{"formula": "trigonal AgZnAl", "sg": "P3m1", "xc": "r2SCAN", "unit cell volume (Z = 2) [Å³]": 94.68, "volume per atom [Å³]": 15.78}
{"formula": "orthorhombic In3AsSb2", "sg": "Imm2", "xc": "MACE-MPA-0 (machine-learned potential)", "unit cell volume [Å³]": 407.2, "number of formula units Z": 2, "volume per atom [Å³]": 33.94}
{"formula": "hexagonal PtAg", "sg": "P63/mmc", "xc": "MACE-MPA-0 (machine-learned potential)", "unit cell volume (4 atoms) [Å³]": 65.75, "volume per atom [Å³]": 16.44}
{"formula": "trigonal Cs2AgCoI6", "sg": "P-3m1", "xc": "r2SCAN", "volume of the conventional unit cell (Z = 1) [Å³]": 404.1}
{"formula": "cubic Sr2NiWO6", "sg": "Fm-3m", "xc": "SCAN", "unit cell volume (40 atoms) [Å³]": 487.9, "volume per atom [Å³]": 12.20}
{"formula": "tetragonal Pb2HfRuO6", "sg": "P4/mmm", "xc": "MACE-MPA-0 (machine-learned potential)", "unit cell volume [Å³]": 136.8, "number of atoms in the cell": 10}
{"formula": "rhombohedral Sn2GeSi3N8", "sg": "R3m", "xc": "PBEsol", "cell volume V (hexagonal axes) [Å³]": 426.6, "number of formula units Z": 3, "volume per atom [Å³]": 10.16}
{"formula": "wurtzite LiF", "sg": "P63mc", "xc": "PET-OMAD-S (machine-learned potential)", "unit cell volume [Å³]": 39.88, "number of atoms in the cell": 4, "volume per atom [Å³]": 9.971}
{"formula": "TaWCoPb", "sg": "P4/nmm", "xc": "r2SCAN", "unit cell volume (Z = 2) [Å³]": 149.7}
{"formula": "tetragonal NbCuIn2", "sg": "P4/mmm", "xc": "r2SCAN", "volume of the conventional unit cell (4 atoms) [Å³]": 71.96, "volume per atom [Å³]": 17.99}
{"formula": "AlCl3-type CrCl3", "xc": "r2SCAN+U", "unit cell volume (16 atoms) [Å³]": 378.9}
{"formula": "monoclinic HfZrGe2O8", "sg": "Pm", "xc": "MACE-MPA-0 (machine-learned potential)", "volume of the unit cell [Å³]": 140.0, "number of formula units Z": 1, "volume per atom [Å³]": 11.66}
{"formula": "orthorhombic KMn2F7", "sg": "Cmce", "xc": "r2SCAN+U", "volume of the unit cell (Z = 4) [Å³]": 499.6}
{"formula": "hexagonal V2CuAl3", "sg": "P63/mmc", "xc": "r2SCAN", "unit cell volume [Å³]": 171.8, "number of formula units Z": 2}
{"formula": "tetragonal AuPb3", "sg": "I-42m", "xc": "r2SCAN+rVV10", "unit cell volume (Z = 8) [Å³]": 859.2, "volume per atom [Å³]": 26.85}
{"formula": "cubic Li", "sg": "Im-3m", "xc": "LDA", "unit cell volume (2 atoms) [Å³]": 37.51, "volume per atom [Å³]": 18.75}
{"formula": "orthorhombic Al2Ga2N2AsSb", "sg": "Pmm2", "xc": "r2SCAN", "cell volume V [Å³]": 143.7, "number of formula units Z": 1}
{"formula": "ZnSi2Bi2", "sg": "P1", "xc": "r2SCAN+rVV10", "volume of the conventional unit cell [Å³]": 2024, "number of atoms in the cell": 80}
{"formula": "tetragonal Fe2Rh5Ge", "sg": "P4/mmm", "xc": "r2SCAN", "volume of the unit cell (8 atoms) [Å³]": 107.8}
{"formula": "tetragonal MoCu2", "sg": "I4/mmm", "xc": "SevenNet-0 (machine-learned potential)", "volume of the conventional unit cell [Å³]": 79.44, "number of formula units Z": 2}
{"formula": "orthorhombic Al4GaAs5", "sg": "Imm2", "xc": "OFR2", "unit cell volume [Å³]": 453.2, "number of formula units Z": 2, "volume per atom [Å³]": 22.66}
{"formula": "CdCoOS", "sg": "P4/nmm", "xc": "PBEsol", "unit cell volume [Å³]": 117.0, "number of atoms in the cell": 8}
{"formula": "monoclinic Al3As2Sb", "sg": "P2/m", "xc": "r2SCAN", "unit-cell volume (12 atoms) [Å³]": 240.3, "volume per atom [Å³]": 20.03}
{"formula": "tetragonal Nb3IrPd2", "sg": "P4/mmm", "xc": "PBEsol", "unit-cell volume (Z = 1) [Å³]": 94.18}